Computed values

Formula; Space group; Theory; Remark; Result
CuHgInTe₃; C222₁; HSE06; -; total magnetic moment 0.00 μB per formula unit
CuFeCl₄; P-42c; r²SCAN+U+rVV10; the magnetic order is undecided; magnetic moment 0.00 μB per formula unit
Nb₂VO₄; P-3m1; r2SCAN; -; magnetic moment 0.00 μB per formula unit
VSn₂; P6₂22; r2SCAN; other calculations of this phase find no net moment; net magnetic moment 1.00 μB per formula unit
Fe₃Pt₄Cu; P4/mmm; HSE06; -; total magnetic moment per formula unit 11.30 μB
Ni₃Co₂Se₈; C2/m; r2SCAN; -; net moment per formula unit 0.00 μB
Y₅Si₄; Cmce; r2SCAN; the magnetic order is undecided; magnetic moment 0.54 μB/formula unit
SiP₂O₇; Pa-3; r2SCAN; -; net moment 0.00 μB/formula unit
Co₅Ir; C2/m; PBEsol+SOC; -; net magnetic moment 7.96 μB per formula unit
Ni3In; P63/mmc; PBEsol; -; total magnetic moment 0.50 μB/formula unit
Mg₃CuO₄; C2/m; vdW-DF-C09; other calculations of this phase find no net moment; total magnetic moment per formula unit 0.97 μB
LuFeGa₅; P4/mmm; r2SCAN; -; total spin moment 0.00 μB/formula unit
Rb₂Tl₃Hf₂F₁₃; C2/m; PBE; -; net moment per formula unit 0.00 μB
Sc₂B; R-3m; LDA; -; total magnetic moment 0.00 μB per formula unit
trirutile-type LiV₂F₆; -; r2SCAN; -; net magnetic moment 5.00 μB per formula unit
Hf₃TaWSi₃N; P-6c2; r2SCAN; -; total magnetic moment 0.00 μB per formula unit